| formula | space group | theory | ⟨γ⟩_Wulff [J/m²] | surface area fraction of the dominant form on the equilibrium crystal shape [%] | ECS flatness | crystal elongation from the Wulff construction | sphericity of the Wulff shape | 5 nm particle formation energy [eV atom⁻¹] |
|---|---|---|---|---|---|---|---|---|
| L12 ScPt₃ | Pm-3m | DFT (r2SCAN) | 2.11 | 44 | 1 | 1 | 0.96 | -0.860 |